First-principles data

crystal; space group; lab value; functional; formation energy [eV atom⁻¹]
LiBa2Cd; Fm-3m, #225; -; r²SCAN; -0.17
Ir2TaGa; I4/mmm, #139; -; PBEsol; -0.58
ZrTi2C; P63/mmc, #194; -; PBEsol; -0.50
blue gold (AuIn2); -; formation enthalpy = -18 kcal/mol (298.15 K); WC; -0.25